Formula	Space group	Method	Atomic volume [A^3/atom]
rhombohedral InHfTe$_{2}$	R-3m	PET-OMat-S (machine-learned potential)	33.5
tetragonal AuLa$_{2}$O$_{4}$	I4/mmm	r2SCAN	15.4